With r²SCAN, we obtain for CsRbWO4 [P-3m1] a net moment of 0.00 μB per atom.
Calculations on chalcopyrite copper gallium diselenide with a fit to the RPA's screening (on r²SCAN's bands) yield an inverse range of the screening of 1.22 Å⁻¹.
Calculations on the (001) surface of SrAgSb [P4/nmm] with r²SCAN+rVV10 yield a surface energy of 0.51 J/m².
Calculations on UNiAs2 [P4/nmm] with r²SCAN yield a largest atomic moment of 2.18 μB, a magnetisation of 0.00 T, a size of the spin polarisation at Fermi level of 0.0 % and a lead of parallel spins over the best other order of -13 meV per magnetic atom.